First-principles data

BaMoF7 (P21/c) | r²SCAN+U | average Bader charge of Ba: 1.75 e | average Bader charge of Mo: 3.00 e | average Bader charge of F: -0.68 e
Al5PAsSb3 (R3m) | r²SCAN+rVV10 | atomic volume: 26.0 Å3/atom
Ba2Rh2Zn (R-3m) | PBEsol | min. optical phonon freq. at Γ (imag. as negative): 28.49 cm-1
Cr2Ru2N (R-3m) | r²SCAN | theoretical E_g: 0.00 eV
SrMn2Si2 (I4/mmm) | r²SCAN | worst-axis resistivity scaling figure of merit ρ_0 × λ: 88.7 ×10⁻¹⁶ Ω m²
PbMn5Cl12 (C2/m) | r²SCAN+U+rVV10 | E above hull: 31 meV atom⁻¹ | mass density: 3.48 g/cc | ΔH_f (incl. SOC): -1.546 eV/atom
KLiCu2Cl4 (I222), neutral chlorine vacancy defect, 32 atoms per supercell | MS1 (remark: doubtful: the result may have an error that comes from the set-up or the analysis) | highest spin magnetic moment among all atomic sites: 0.169 μ_B
LuYAsTe (R3m), spin-orbit: if heavy | the bands' velocities (r²SCAN, with PBEsol's spin-orbit correction) | plasma energy ħω_p (r2SCAN): 4.08 eV